crystal, symmetry, method, result
NbRuRhAl, P4mm, DFT-PBEsol, unit cell volume (4 atoms) 57.37 Å³; volume per atom 14.34 Å³
Hg2SnS4, I-4, DFT-r2SCAN, conventional cell volume 361.6 Å³; number of formula units Z 2
Hf4Nb3, Imm2, DFT-PBE, conventional cell volume 289.6 Å³; number of formula units Z 2
BaCaNb2B8, Immm, PET-MAD-S 1.6 (machine-learned potential), volume of the conventional unit cell 268.3 Å³; number of formula units Z 2; volume per atom 11.18 Å³